Calculations on rhombohedral BiAsTeSe2 (space group R3m) with r2SCAN+rVV10 yield a Debye velocity v_D of 1.92 km/s, a max. P-wave velocity V_P over all directions of 3.81 km/s, a slowest speed of sound in any crystal direction of 1.45 km/s, a longitudinal acoustic impedance of the polycrystalline aggregate of 21.0 MRayl and a Cahill's glass limit of the phonon thermal conductivity at 300 K of 0.40 W/m-K. Calculations on Y4Cu6MnS10 (space group P-1) with DFT (r2SCAN) yield an E above hull of 24 meV per atom, an E_coh per atom of 4.80 eV atom⁻¹ and a D_calc of 4.93 g/cm^3. Calculations on triclinic C11H12O6 (space group P-1) with r2SCAN+rVV10 yield a C11 of 24.1 GPa, a C12 of 9.9 GPa, a C13 of 2.9 GPa, a C22 of 20.0 GPa, a C23 of 7.0 GPa and a C33 of 46.1 GPa. Calculations on monoclinic C2H6Hg2O6Te2 (space group C2/c) (at 6 GPa) with RS-DDH yield a calculated lowest direct bandgap of 3.301 eV. Calculations on tetragonal TaIrPtZn (space group I-4m2) with BEEF-vdW (remark: without LO-TO splitting) yield a maximum zone-center phonon frequency (no LO-TO splitting) of 192 cm^-1. With r2SCAN with hybrid band edges, we obtain for the La0.7Ca0.3O1.35/GaN interface (remark: a learned potential made the glass; this method failed a lab check: barrier for electrons) an electron tunneling barrier of 1.498 eV. With MACE-MPA-0 (machine-learned potential), we obtain for cubic NbOsSb (space group F-43m) a VRH shear modulus G of 70.12 GPa, a modulus of elasticity (Hill average) of 190.0 GPa, a single-crystal elastic constant C11 of 303.0 GPa, a single-crystal elastic constant C12 of 175.6 GPa, a single-crystal elastic constant C44 of 74.77 GPa and a Poisson's ratio ν_H in the Hill approximation of 0.355. With vdW-DF2, we obtain for trigonal RhTeBr (space group P3m1) a ΔE_f of -0.6 eV atom⁻¹. Calculations on tetragonal La2Cu3Ga4Sn (space group P-4m2) with DFT (r2SCAN) yield a Sn 5p contribution to N(E_F) in states per eV per Sn atom of 0.17. With HSE06+SOC, we obtain for conduction electrons in monoclinic AgMoO3F (space group P21/m) a thermopower S with 1e+18 carriers/cm³ at 900 K of -797 μV/K, a thermopower S with 1e+19 carriers/cm³ at 900 K of -599 μV/K, a thermopower S with 1e+20 carriers/cm³ at 900 K of -401 μV/K and a thermopower S with 1e+21 carriers/cm³ at 900 K of -212 μV/K. Calculations on orthorhombic Y2IrAs (space group Amm2) with DFT (r2SCAN) yield an average Bader charge of Y of 1.71 e, an average Bader charge of Ir of -1.89 e and an average Bader charge of As of -1.54 e. With LDA (VWN), we obtain for rhombohedral Sc2BiSe (space group R3m) a mean density of states in a window of roughly ±0.2 eV centred on E_F of 0.675 states/eV per atom and an avg. Fermi velocity v_F of 3.006 10⁵ m/s. With RPA@r2SCAN, we obtain for La3SnN2 (space group I4/mmm) a ΔE_f of -1.1 eV atom⁻¹. Calculations on rock-salt VN with vdW-DF3-opt2 yield a spin moment per V atom of 0.00 μ_B. Calculations on orthorhombic BaAgGe2 (space group Cmcm) with DFT (r2SCAN) yield a Ba 5p orbital occupancy per atom of 6.0, a mean energy of the filled barium 5p states measured from the Fermi level of -13.48 eV, an Ag 4d orbital occupancy per atom of 9.7, a mean energy of the filled silver 4d states measured from the Fermi level of -5.14 eV, a Ge 4s orbital occupancy per atom of 1.6 and a mean energy of the filled germanium 4s states measured from the Fermi level of -8.16 eV. With DFT (r2SCAN), we obtain for orthorhombic TbB3O6 (space group Pbcn) (temperature: 600 K) a phonon frequency at 50% of cumulative κ_lat (grain size 100 nm) of 112 cm^-1 and a phonon frequency at 90% of cumulative κ_lat (grain size 100 nm) of 854 cm^-1. Calculations on trigonal CuSnAs (space group P3m1) with DFT (r2SCAN) yield an As 4s orbital occupancy per atom of 1.7, a mean energy of the filled arsenic 4s states measured from the Fermi level of -11.06 eV, an As 4p orbital occupancy per atom of 3.8 and a mean energy of the filled arsenic 4p states measured from the Fermi level of -3.36 eV. Calculations on orthorhombic NaPdNp2S4 (space group Cmcm) with DFT (r2SCAN) yield a Na-site V_zz of 0.41 ×10²¹ V/m², an asymmetry parameter of the electric field gradient at Na of 0.20, a magnitude of e²qQ/h at the Na site of 1.03 MHz and a highest-frequency Na NQR line of 0.520 MHz. Calculations on the (010) face of orthorhombic K2HgCl4·H2O (space group Pbam) (KCl2-terminated, with K beneath) with DFT (r2SCAN) yield a surface formation energy of 0.2 J m-2. Calculations on tetragonal Cu2FeGeTe4 (space group I-42m) with r2SCAN+rVV10 yield an E above hull of 39 meV per atom, an E_coh per atom of 3.49 eV atom⁻¹, a D_calc of 5.99 g/cm^3 and a ΔH_f (incl. SOC) of -0.072 eV atom⁻¹. Calculations on monoclinic PbMn(PO4)2 (space group C2/m) with r2SCAN+U yield a VB1–VB2 splitting in the spin channel of the VBM of 0.03 eV. Calculations on Eu on Sr's site in SrTiN2 (space group P4/nmm) (in the growth that favours it most) with r2SCAN with HSE06 band edges yield an E_form at the VBM (q = +2) of -0.96 eV, an E_form at the VBM (q = +1) of -1.18 eV and an E_form at the VBM (q = 0) of 0.02 eV. With MACE-MPA-0 (machine-learned potential), we obtain for cubic NbZrMo4 (space group F-43m) a softest optical mode frequency at q = 0 (negative if unstable) of 116.0 cm^-1. With DFT (r2SCAN), we obtain for monoclinic Ag2PdCr2S6 (space group C2/m) (temperature: 600 K) a κ_lat (a axis) of 2.8 W/m-K, a κ_L,b of 2.6 W/m-K and a lattice thermal conductivity along [001] of 1.9 W/m-K. Calculations on orthorhombic RaYCuSe3 (space group Cmcm) with r2SCAN+rVV10 yield a distance between the nearest copper and selenium atoms of 2.46 Å, a distance between the nearest yttrium and selenium atoms of 2.81 Å and a distance between the nearest radium and selenium atoms of 3.32 Å. Calculations on tetragonal RhAl3 (space group P4/nmm) with hybrid DFT (HSE06) (remark: doubtful: it includes the strain energy of another functional's geometry) yield a ΔE_f of -0.6 eV atom⁻¹. With DFT (r2SCAN), we obtain for tetragonal Fe2Pt3Ag (space group P4/mmm) a Fe 3d orbital occupancy per atom of 6.5, a mean energy of the filled iron 3d states measured from the Fermi level of -3.49 eV, a Pt 5d orbital occupancy per atom of 9.1, a mean energy of the filled platinum 5d states measured from the Fermi level of -3.43 eV, an Ag 4d orbital occupancy per atom of 9.8 and a mean energy of the filled silver 4d states measured from the Fermi level of -4.46 eV. With r2SCAN+rVV10, we obtain for indium tin zinc zirconium oxide glass (In0.34Sn0.29Zn0.29Zr0.08O1.54) (remark: a learned potential made the glass) a material density of 6.49 g/cm^3. Calculations on monoclinic AgNiPd2O6 (space group C2/m) (temperature: 300 K) with r2SCAN+U yield a median speed of heat-carrying phonons along the lowest-κ direction of 1.6 km/s and a median phonon lifetime (heat-carrying modes, minimum-κ direction) of 9.1 ps. Calculations on cubic Pd3In7 (space group Im-3m) with DFT (r2SCAN) yield an average Bader charge of Pd of -0.85 e and an average Bader charge of In of 0.37 e. With DFT (PBEsol), we obtain for a (11-20) film of YNi2Ga (about 12 Å thick (on the ordered crystal's own axes), with Sn for the outermost Ga) an average distance from each atom to its closest neighbor of 2.474 Å, a height difference Δz between the highest and lowest atoms of 10.83 Å and a nearest-neighbour separation between a substitutional atom and the host film of 2.505 Å. With r2SCAN+U, we obtain for rhombohedral LaMo3(BO3)4 (space group R32) (temperature: 300 K) a κ_lat (a axis) of 2.7 W/m-K, a κ_L,b of 2.7 W/m-K and a lattice thermal conductivity along [001] of 3.5 W/m-K.